DFT results

Compound, Symmetry, Functional, Result
TaPt₂SeS₄Te, No. 8, r2SCAN+D3(BJ), S–neighbour distance averaged over the 3 closest atoms 2.450 Å
ScPd₇Te₂, No. 139, r2SCAN, calculated band gap 0.0 eV
Ba₂LaGaTe₅, No. 2, r2SCAN+rVV10, E above hull 9 meV per atom; atomization energy per atom 4.28 eV atom⁻¹; volumetric mass density 5.64 g/cm^3; heat of formation with spin-orbit effects included -1.578 eV atom⁻¹
Rb2PuI2Cl4, C2/m, r2SCAN+rVV10 shifted to the HSE06 gap, calculated onset energy in excess of the band gap E_g 0.04 eV; direct-transition absorption onset at α = 10 × 10⁴ cm⁻¹ 2.94 eV; direct absorption coefficient at 589 nm 2.8 per μm; ideal solar cell efficiency for a 0.5 μm thick absorber with direct absorption only 19.2 %